First-principles data

Within r2SCAN+rVV10, Ba4P2S in Fd-3m, cubic (remark: without LO-TO splitting) is found to have a highest phonon wavenumber at q = 0 (without LO–TO splitting) of 245 cm^-1. Hf2IrCo3 in R-3m, rhombohedral was studied in HISS (remark: doubtful: the cells may be in different spin or electronic states, so their differences needn't come from the stated change; without LO-TO splitting), where its highest phonon wavenumber at q = 0 (without LO–TO splitting) equals 378 cm^-1.